CoPt$_5$ (space group Cmmm); PBEsol+DMFT; γ$_{el}$: 85.74 mJ/(mol K²)
Ba$_2$CoZnN (space group P4/mmm); PBEsol+DMFT; γ$_{el}$: 6.820 mJ/(mol K²)
CoV$_3$Ge$_2$ (space group P3m1); PBEsol+DMFT; γ$_{el}$: 19.872 mJ/(mol K²)
Fe4Al3 (space group I4/mmm), (001) surface, 9.8 Å film; PBEsol+DMFT; γ$_{el}$: 175.28 mJ/(mol K²)
MoInO4 (space group I41md); PBEsol+DMFT; γ$_{el}$: 14.880 mJ/(mol K²)
1T-TiSe$_2$, [1$\bar{1}$00], [0001] shear strain component = +1.5%; PBEsol+DMFT; γ$_{el}$: 1.710 mJ/(mol K²)
Pd$_3$Ni$_3$Ge$_2$Si (space group P$\bar{6}$2m); PBEsol+DMFT; γ$_{el}$: 5.931 mJ/(mol K²)
Mn$_4$GaAl (space group Cmmm); PBEsol+DMFT; γ$_{el}$: 22.590 mJ/(mol K²)